Simulation summary

We ran r²SCAN+D3(BJ) on CuAgTe4O10 in P-1 and found that its cell volume V (16 atoms) is 232.5 Å³ and its volume per atom is 14.53 Å³.

We ran PBE+U on CaNi2P2O8 in P-3 and found that its volume of the unit cell is 177.1 Å³ and its number of atoms in the cell is 13.